Formula  Symmetry  Theory  Result
La[B(OH)4](SO4)·H2O  P-1  r²SCAN+rVV10  hole effective mass at 24° from [011̄] 9.1 m_0; hole effective mass at 12° from [011] 26 m_0; hole effective mass at 13° from the normal to the bc plane 45 m_0
RhMoV₁₄  P4/mmm, #123  r²SCAN  volume 13 A^3/atom